Calculations on In5Tb3S12 (No. 11) with r²SCAN yield a bulk modulus of 65 GPa. With r²SCAN, we obtain for Y6C2Te3Se (No. 12) a bulk modulus of 81 GPa. Calculations on NaK2Cl3 (No. 164) with r²SCAN yield a bulk modulus of 21 GPa. With r²SCAN, we obtain for BiNa3O3 (No. 217) a bulk modulus of 45 GPa. Calculations on Li2N2C2SO (No. 6) with rev-vdW-DF2 yield a bulk modulus of 22 GPa. With GGA-PBEsol, we obtain for GaCuPd2 (No. 123) a bulk modulus of 181 GPa. Calculations on AuBaP (No. 63) with r2SCAN+rVV10 yield a bulk modulus of 43 GPa. Calculations on C11H14ClNO2 (No. 4) with r2SCAN+rVV10 yield a bulk modulus of 12 GPa. With r²SCAN, we obtain for Pd3Sr2O8 (No. 12) a bulk modulus of 121 GPa. With PET-OMat-S (machine-learned potential), we obtain for Al3Fe4Ge (No. 123) a bulk modulus of 166 GPa. With r2SCAN+rVV10, we obtain for Bi6Pb3Ca3Te16 (No. 166) a bulk modulus of 35 GPa. Calculations on K2NiAs2 (Cmcm) with r2SCAN+rVV10 yield a bulk modulus of 27 GPa.